{"compound": "tetragonal AgZnBSe3", "space_group": "#82", "method": "r2SCAN+rVV10", "volume [Å³/atom]": 20.1}
{"compound": "monoclinic LiCoCl3", "space_group": "#11", "method": "r2SCAN+U+rVV10", "largest spin moment within a sphere [μB]": 2.58}
{"compound": "triclinic LaAg2ZnF8", "space_group": "#2", "method": "hybrid DFT (HSE06)", "sizes of the largest moments within atomic spheres (Ag) [μB]": 0.33}
{"compound": "Ca2TaWO6", "space_group": "R3", "system": "at 300 K", "method": "r2SCAN+U", "lattice thermal conductivity within one 100 nm grain (a) [W/(m K)]": 2.9, "lattice thermal conductivity within one 100 nm grain (b) [W/(m K)]": 2.9, "lattice thermal conductivity within one 100 nm grain (c) [W/(m K)]": 2.2}
{"compound": "monoclinic Nb2WO8", "space_group": "#11", "method": "r2SCAN+rVV10", "electron self-trapping energy [eV]": 0.06, "depth of the self-trapped electron's level [eV]": 0.68}
{"compound": "zircon-type ScAsO4", "space_group": "I41/amd", "system": "holes", "method": "r2SCAN with spin–orbit coupling", "Seebeck coefficient at 600 K (doping 1e+18 per cm³) [μV/K]": 802, "Seebeck coefficient at 600 K (doping 1e+19 per cm³) [μV/K]": 604, "Seebeck coefficient at 600 K (doping 1e+20 per cm³) [μV/K]": 408, "Seebeck coefficient at 600 K (doping 1e+21 per cm³) [μV/K]": 223}
{"compound": "triclinic C2H5CdN3O5S", "space_group": "#2", "method": "r2SCAN+rVV10 shifted to the HSE06 gap", "refractive index at 589 nm (at 52° from c)": 1.52, "refractive index at 589 nm (at 40° from a)": 1.65, "refractive index at 589 nm (at 50° from c)": 1.68}
{"compound": "orthorhombic CaY2Se4", "space_group": "#74", "method": "r2SCAN+rVV10", "vibrational free energy (50 K) [meV/atom]": 26, "vibrational free energy (100 K) [meV/atom]": 22, "vibrational free energy (200 K) [meV/atom]": 1, "vibrational free energy (298 K) [meV/atom]": -32, "vibrational free energy (600 K) [meV/atom]": -175, "vibrational free energy (1000 K) [meV/atom]": -425}
{"compound": "monoclinic Sr2AcNpN4", "space_group": "#10", "method": "DFT (r2SCAN)", "net magnetic moment [μB/atom]": 0.00}
{"compound": "Ta8Al", "space_group": "I4/mmm", "system": "+0.5% biaxial strain in the (001) plane", "method": "DFT-PBEsol", "remark": "without LO-TO splitting", "highest zone-center phonon frequency [cm-1]": 294}
{"compound": "Cs3AgSi4", "space_group": "Pmmn", "method": "DFT (r2SCAN)", "r2SCAN gap without the coupling [eV]": 1.40}
{"compound": "orthorhombic BeHg3S2Se2", "space_group": "#42", "system": "-1% biaxial strain in the (001) plane", "method": "DFT (r2SCAN)", "energy relative to the unstrained cell [meV/atom]": 0.918, "mean in-plane stress, positive in tension [GPa]": -0.616}